Computed values

SnPbMg2Li4 (R-3m) by PBE => cell volume V (hexagonal axes) 461.2 Å³, number of formula units Z 3
Ge3P4 (P-43m) by r2SCAN => cell volume V (7 atoms) 142.7 Å³
Ba2GdNbO6 (I4/m) by r2SCAN+D4 => cell volume V 305.6 Å³, number of atoms in the cell 20
Cu2Co (Cmcm) by r2SCAN => cell volume V (Z = 4) 135.6 Å³